Simulation summary

r2SCAN predicts that GaAg2BTe2Se2 (space group C2, monoclinic) has a unit cell volume of 394.3 Å³, a number of atoms in the cell of 16 and a volume per atom of 24.64 Å³.

AM05 gives Au2Pb2BiSb (space group P-4m2) a unit cell volume (Z = 1) of 163.1 Å³ and a volume per atom of 27.19 Å³.